Calculated properties

Calculations on a vacancy on the sulfur sublattice (V_S) in MgCu2SiSeS3 in Cm, monoclinic (site 2a at 0.89 0 0.73) with r2SCAN with HSE06 band edges (remark: further charges may be stable) yield a no-phonon line energy for electron trapping by the defect in charge state +2 of 1.65 eV, a Franck–Condon relaxation energy on electron trapping by the +2 charge state of 0.32 eV, a mean phonon energy ħω for electron capture at q = +2 of 34 meV, a HR factor S, lower limit (e⁻ capture, charge state +2) of 9.2, a classical electron capture barrier for charge state +2 of 1.41 eV and a peak photon energy emitted if electron capture by the +2 charge state is radiative of 1.33 eV. With r2SCAN+rVV10, we obtain for a randomly substituted solid solution of ZnxGe1−xTe (x = 0.629) in F-43m, cubic (remark: The cell didn't keep the structure that is given, since its atoms moved up to 1.1 Å from their sites and it was strained by 12%, so its values are those of a distorted form) a volume of 29.2 Å³ per atom. Calculations on intermetallic ZrNiRuZn in Pmmm, orthorhombic with r2SCAN yield a reflectance trough wavelength of 400 nm and a R_min at the reflectivity dip of 50 %. With r2SCAN, we obtain for the erbium gold antimonide Er3Au3Sb4 in I-43d, cubic (at 300 K) a percentage ratio of third-order to harmonic forces under classical thermal sampling of 20 and a Γ_4ph as a percentage of Γ_total for heat-carrying phonons of 5. With r2SCAN with HSE06 band edges, we obtain for nitrogen at the oxygen position (N_O) in titanium tin oxide Ti2SnO6 in P-31m, trigonal a number of singly occupied orbitals in the +2 charge state of 1, a number of singly occupied orbitals in the +1 charge state of 0.00 and a number of singly occupied orbitals in the -1 charge state of 0.00. Calculations on Ga2Mn4CN in P-3m1, trigonal with r2SCAN yield a partial DOS of Mn 3d states at EF per eV and Mn atom of 0.35, a partial DOS of Ga 4s states at EF per eV and Ga atom of 0.010, a partial DOS of Ga 4p states at EF per eV and Ga atom of 0.15, a partial DOS of C 2p states at EF per eV and C atom of 0.044 and a partial DOS of N 2p states at EF per eV and N atom of 0.10. Calculations on intermetallic Er2PdGa3 in Cm, monoclinic with r2SCAN yield a bulk modulus K of 96 GPa. Calculations on the barium selenide Ba2Se3 in Cmc21, orthorhombic with HSE06 yield a calculated lowest direct band-gap energy E_dir of 1.808 eV. With r2SCAN+U, we obtain for the lithium plutonium fluoride Li2PuF8 in I4/mmm, tetragonal a distance between the nearest plutonium and fluorine atoms of 2.11 angstrom and a distance between the nearest lithium and fluorine atoms of 2.22 angstrom. With r2SCAN, we obtain for intermetallic Ca2InGa in P4/mmm, tetragonal an imaginary part of the interband dielectric function at 0.5 eV of 6.5, an imaginary part of the interband dielectric function at 0.75 eV of 7.4, an imaginary part of the interband dielectric function at 1 eV of 12, an imaginary part of the interband dielectric function at 1.25 eV of 18, an imaginary part of the interband dielectric function at 1.5 eV of 20 and an imaginary part of the interband dielectric function at 2 eV of 9.4. With perturbation theory (r2SCAN), we obtain for KGeSb in R-3m, rhombohedral an electronic contribution to the dielectric constant as entered in AMSET of 10.0. With r2SCAN+rVV10 with HSE06 band edges, we obtain for nitrogen at the selenium position (N_Se) in Ga2CuAgTe2Se2 in C2, monoclinic (in the growth that favours it most) a formation energy in the 0 charge state with the Fermi level at the valence band maximum of 2.56 eV and a formation energy in the -1 charge state with the Fermi level at the valence band maximum of 2.60 eV.